Computed values

DFT-r2SCAN predicts that CuCmOTe (space group P4/nmm, no. 129) has a unit cell volume (8 atoms) of 154.7 Å³ and a volume per atom of 19.34 Å³.